CuVP2S6 in P1 by r2SCAN+rVV10 => electron mass (at 20° from the normal to the bc plane) 5.6 m_e, electron mass (at 9° from b) 10 m_e, electron mass (at 9° from the normal to the ab plane) 14 m_e
UOIBr in Pc by r2SCAN+rVV10 => volume 26 Å³ per atom